DFT results

MS-B86bl run on ordered Cd0.75Zn0.25Se in I-42m finished: unit cell volume = 444.3 Å³, number of atoms in the cell = 16, volume per atom = 27.77 Å³
SOGGA11-X run on NaHg2AlS4 in I-42m finished: unit cell volume = 396.4 Å³, number of atoms in the cell = 16